Calculated properties

Pb3I2Cl4 in R-3m, #166 / r2SCAN+rVV10 (remark: without LO-TO splitting) / maximum zone-center phonon frequency (no LO-TO splitting): 183 cm⁻¹
CrMn2C2 in Pnma / DFT-PBE / ρ: 7.26 g cm⁻³ / E_compound − E_competing phases: 25 meV per atom / cohesive energy of the solid: 5.59 eV per atom / DOS at EF: 0.63 per eV per atom
LaCr12B6 in C2/m, #12 / DFT-r2SCAN / enthalpy of formation: -0.03 eV per atom
MoSSe in Cm, #8, atomically thin sheet, 1 ML / r2SCAN+D3(BJ) / cleavage energy: 0.43 J m⁻²
CsRhF4 in P4/mbm, #127 / r2SCAN+rVV10 / enthalpy of formation: -2.30 eV per atom
K4H3Br in Pm-3m, #221 / DFT-PBEsol / average electronic part of the relative permittivity: 2.756 / polarization-averaged long-wavelength refractive index: 1.660 / optical birefringence (extraordinary minus ordinary): 0.000
CuGaSe2 doped to 10^19 cm⁻³ with lithium and prepared at a growth temperature of 800 °C, a copper share of 1 and an anion share of 1 / VASP (PBEsol) / EA − EV: 0.0408 eV / log10 of the compensating charge concentration in cm⁻³: 19.53 / μ − μ_sat: -0.634 eV
AcNiGe2 in Cmcm, #63, (131) slab, spin polarisation off / DFT-r2SCAN / surface energy: 0.99 J m⁻²